First-principles data

FePt2Au in #123 / r²SCAN / m(Fe): 3.43 μ_B / m(Pt): 0.37 μ_B
ordered Sc0.2Al0.8N in #160 / r²SCAN / theoretical density: 3.43 g/cc / decomposition energy (negative if stable): 103 meV/atom / energy of cohesion: 5.88 eV/atom
KOsCl6 in #15 / r²SCAN+rVV10 / E_hull: 11 meV/atom / energy of cohesion: 3.31 eV/atom / theoretical density: 3.41 g/cc / formation energy per atom including spin-orbit coupling: -1.138 eV/atom
BaGeSi in #47 / r²SCAN / number of electrons in occupied 5p states per Ba atom: 6.0 / mean energy of the filled barium 5p states measured from the Fermi level: -13.74 eV / number of electrons in occupied 4s states per Ge atom: 1.6 / mean energy of the filled germanium 4s states measured from the Fermi level: -8.14 eV / number of electrons in occupied 4p states per Ge atom: 3.3 / mean energy of the filled germanium 4p states measured from the Fermi level: -2.42 eV
Sc3Hf2TaN6 in #12 / r²SCAN / average volume per atom: 11.2 Å³ per atom
La2RhSi3 in #191 / r²SCAN / Drude plasma frequency in the a direction: 2.6 eV / c-axis plasma frequency: 2.8 eV
AgAuV2S4 in #164 / r²SCAN / maximum local spin magnetic moment μ_spin within a sphere: 0.82 μ_B
Rh2NiAl in #123 / r²SCAN / Re εr at 633 nm wavelength: -4.6 / optical dielectric constant (imaginary part, 633 nm): 27